DFT results

Compound & Symmetry & Functional & Unit cell volume (hexagonal axes) [Å³] & Number of atoms in the cell & Volume per atom [Å³] \\
\hline
Hf4TaMo7 & R-3m & DFT-r2SCAN & 652.7 & 36 & 18.13 \\